Task: estimate the r2SCAN with HSE06 band edges result for interstitial H in Cu2CdGeTeS3 (space group Cm).
Answer: number of unpaired electrons in the +1 charge state 0.00 and number of unpaired electrons in the 0 charge state 1

Q: What does r2SCAN with HSE06 band edges give for P substituting for Si (PSi) in Cu2MgSiSe3S (space group Cm)?
A: The number of unpaired electrons in the +1 charge state is 0.00, the number of unpaired electrons in the 0 charge state is 1 and the number of unpaired electrons in the -1 charge state is 0.00.

Q: What does r2SCAN with HSE06 band edges give for the Zr self-interstitial (Zr_{i}) in SrZrO3 (space group Pnma) (remark: further charges may be stable)?
A: The number of unpaired electrons in the +4 charge state is 0.00 and the number of unpaired electrons in the +1 charge state is 1.

Q: What does r2SCAN+rVV10 with HSE06 band edges give for interstitial H in alpha-MoO3 (space group Pnma) (remark: further charges may be stable)?
A: The number of unpaired electrons in the +1 charge state is 0.00 and the number of unpaired electrons in the 0 charge state is 1.

Task: estimate the r2SCAN with HSE06 band edges result for Al substituting for Ge (AlGe) in MgGeN2 (space group I-42d) (remark: further charges may be stable).
Answer: number of unpaired electrons in the 0 charge state 1 and number of unpaired electrons in the -1 charge state 0.00

Q: What does r2SCAN+rVV10 with HSE06 band edges give for Ta on Cu's site in Cu3TaTe4 (space group P-43m)?
A: The number of unpaired electrons in the +2 charge state is 0.00, the number of unpaired electrons in the +1 charge state is 1 and the number of unpaired electrons in the -1 charge state is 1.

Q: What does r2SCAN with HSE06 band edges give for F on the S site (FS) in BaAuSF (space group Cmme)?
A: The number of unpaired electrons in the +1 charge state is 0.00, the number of unpaired electrons in the 0 charge state is 1, the number of unpaired electrons in the -1 charge state is 0.00 and the number of unpaired electrons in the -3 charge state is 0.00.

Task: estimate the r2SCAN with HSE06 band edges result for interstitial Li in Y2(CN2)3 (space group R-3c) (remark: further charges may be stable).
Answer: number of unpaired electrons in the +1 charge state 0.00 and number of unpaired electrons in the 0 charge state 1

Q: What does r2SCAN with HSE06 band edges give for a B vacancy defect (VB) in Ag2AlBS4 (space group I-4) (remark: further charges may be stable)?
A: The number of unpaired electrons in the +1 charge state is 0.00, the number of unpaired electrons in the -1 charge state is 2, the number of unpaired electrons in the -2 charge state is 1 and the number of unpaired electrons in the -3 charge state is 0.00.

Q: What does r2SCAN+rVV10 with HSE06 band edges give for Ru on Mo's site in 2H-MoS2 (space group P63/mmc)?
A: The number of unpaired electrons in the +2 charge state is 0.00, the number of unpaired electrons in the +1 charge state is 1, the number of unpaired electrons in the 0 charge state is 0.00 and the number of unpaired electrons in the -1 charge state is 1.

Task: estimate the r2SCAN with HSE06 band edges result for interstitial Be in wurtzite BeO (space group P63mc) (remark: further charges may be stable).
Answer: number of unpaired electrons in the +2 charge state 0.00, number of unpaired electrons in the +1 charge state 1 and number of unpaired electrons in the 0 charge state 0.00

Q: What does r2SCAN with HSE06 band edges give for a Ga vacancy defect (VGa) in CuBeGaSe3 (space group Cm) (remark: further charges may be stable)?
A: The number of unpaired electrons in the -2 charge state is 1 and the number of unpaired electrons in the -3 charge state is 0.00.